Computed values

| Compound | Symmetry | Functional | Magnetic moment [μB/formula unit] |
|---|---|---|---|
| AcIrGe | P4/nmm | r2SCAN+rVV10 | 0.00 |
| lithium iron dioxide | No. 123 | r2SCAN+U | 0.00 |
| KFe10Ge4As | No. 83 | r²SCAN | 26.13 |
| PtCu3Al8 | No. 221 | r²SCAN | 0.00 |